1. Rh4Ir2Pd in R-3m: DFT (r2SCAN) Re(ε) at 633 nm -35, imaginary part of the relative permittivity at 633 nm 33
2. Fddd SrN6(011) on F-43m InP(110): r²SCAN+rVV10 with HSE06 band edges valence band offset (SrN6 relative to InP) -2.10 eV, conduction band offset (SrN6 relative to InP) 1.43 eV